{"formula": "Sr2ThS4", "sg": "Pbam", "xc": "r2SCAN+rVV10", "Th–S nearest-neighbor distance [Å]": 2.74, "Sr–S nearest-neighbor distance [Å]": 2.98}
{"formula": "VRhPd2", "sg": "Pmmn", "xc": "r2SCAN+SOC", "orbital magnetic moment of vanadium with spins along c [Bohr magnetons]": -0.001, "V orbital moment for magnetization along the a axis [Bohr magnetons]": -0.006}